Task: estimate the DFT (PBE) result for rhodochrosite (manganese(II) carbonate) (space group R-3c, #167) (remark: not the ground state).
Answer: volume of the unit cell (hexagonal axes, Z = 6) 315.8 Å³ and volume per atom 10.53 Å³

Q: What does r²SCAN+rVV10 give for Si9C7 (space group P3m1, #156) (remark: doubtful: the cell's symmetry or starting geometry may have kept it from a lower structure)?
A: The volume of the unit cell (16 atoms) is 180.5 Å³.

Q: What does r2SCAN meta-GGA give for Cu2ZnZrSSe3 (space group P1, #1)?
A: The volume of the unit cell is 177.9 Å³ and the number of atoms in the cell is 8.

Task: estimate the r²SCAN+rVV10 result for Ag3SbBr2Cl6 (space group C2/m, #12).
Answer: volume of the unit cell 611.8 Å³ and number of atoms in the cell 24

Task: estimate the PBE+D3(BJ) result for Al5As4Sb (space group I-4m2, #119).
Answer: volume of the unit cell (20 atoms) 480.3 Å³

Task: estimate the r²SCAN+U+rVV10 result for TlPbVBr6 (space group P312, #149).
Answer: volume of the unit cell (9 atoms) 308.6 Å³

Task: estimate the DFT (PBEsol) result for BaAuZn2Ge (space group I4mm, #107).
Answer: volume of the unit cell (Z = 2) 213.0 Å³

Q: What does r²SCAN+rVV10 give for K2AuU2Se6 (space group C2/m, #12)?
A: The volume of the unit cell is 691.5 Å³ and the number of atoms in the cell is 22.

Q: What does DFT (PBEsol) give for BeH2 (beryllium hydride) (space group I-42d, #122)?
A: The volume of the unit cell (12 atoms) is 91.21 Å³.

Q: What does DFT-LDA give for cubic calcium metagermanate perovskite?
A: The volume of the unit cell is 50.43 Å³ and the number of formula units Z is 1.

Q: What does DFT-LDA give for TiSiO4 (titanium orthosilicate) (space group Cmmm, #65)?
A: The volume of the unit cell is 107.1 Å³ and the number of atoms in the cell is 12.

Q: What does PET-OMat-S (machine-learned potential) give for PdBiSn (space group R3m, #160)?
A: The volume of the unit cell (hexagonal axes) is 224.8 Å³ and the number of atoms in the cell is 9.

Q: What does DFT (PBEsol) give for LiCd7 (space group P-6m2)?
A: The volume of the unit cell (8 atoms) is 160.9 Å³ and the volume per atom is 20.11 Å³.

Q: What does r2SCAN meta-GGA give for Ac2O2S (space group P-3m1, #164)?
A: The volume of the unit cell is 110.7 Å³, the number of formula units Z is 1 and the volume per atom is 22.14 Å³.

Q: What does DFT (PBEsol) give for Sn2Si3C3 (space group Pm)?
A: The volume of the unit cell is 119.5 Å³ and the number of formula units Z is 1.

Q: What does r²SCAN+rVV10 give for K3GdAt6 (space group C2, #5)?
A: The volume of the unit cell is 980.6 Å³ and the number of atoms in the cell is 20.

Task: estimate the DFT (PBEsol) result for SnHg3Se2Te2 (space group Fmm2, #42).
Answer: volume of the unit cell (Z = 4) 826.1 Å³

Task: estimate the r2SCAN meta-GGA result for paracelsian (barium aluminosilicate).
Answer: volume of the unit cell 748.8 Å³ and number of atoms in the cell 52

Q: What does r²SCAN+rVV10 give for MoSi3N4F4 (space group P-3, #147)?
A: The volume of the unit cell is 877.7 Å³ and the number of atoms in the cell is 72.

Task: estimate the mBEEF result for Mo4V2C3 (space group P31m).
Answer: volume of the unit cell 105.8 Å³ and number of formula units Z 1

Task: estimate the r²SCAN+rVV10 result for Ni2InSb (space group P-6m2, #187).
Answer: volume of the unit cell (Z = 1) 67.56 Å³

Q: What does HISS give for Sr2Sc (space group R-3m)?
A: The volume of the unit cell (hexagonal axes, 9 atoms) is 389.7 Å³.

Task: estimate the PET-OMat-S (machine-learned potential) result for CdHgSnTe4 (space group I-4, #82).
Answer: volume of the unit cell (Z = 2) 514.9 Å³ and volume per atom 36.78 Å³

Q: What does DFT (PBEsol) give for Al5P2As2Sb (space group C2, #5)?
A: The volume of the unit cell (20 atoms) is 459.7 Å³.

Task: estimate the r2SCAN meta-GGA result for MgCd2ZnTe4 (space group Cm, #8).
Answer: volume of the unit cell 530.1 Å³ and number of formula units Z 2

Q: What does DFT (PBEsol) give for B2 zinc(II) oxide?
A: The volume of the unit cell (2 atoms) is 18.50 Å³.

Q: What does DFT (PBE) give for Pb2CuTeO6 (space group Fm-3m)?
A: The volume of the unit cell (Z = 4) is 544.2 Å³.

Task: estimate the rev-vdW-DF2 result for TiPdTe4 (space group P-3m1, #164).
Answer: volume of the unit cell (6 atoms) 157.1 Å³

Task: estimate the DFT (PBEsol) result for In4HgTe3 (space group Pmmm, #47).
Answer: volume of the unit cell 231.2 Å³, number of atoms in the cell 8 and volume per atom 28.90 Å³

Q: What does HSE06 hybrid DFT give for YPd (space group Cmcm, #63)?
A: The volume of the unit cell is 179.2 Å³, the number of atoms in the cell is 8 and the volume per atom is 22.40 Å³.

Q: What does DFT (PBEsol) give for CdHg4SeTe4 (space group R3m)?
A: The volume of the unit cell (hexagonal axes) is 997.5 Å³ and the number of formula units Z is 3.

Task: estimate the r2SCAN meta-GGA result for Ta5WC4 (space group P63/mmc, #194).
Answer: volume of the unit cell (20 atoms) 250.2 Å³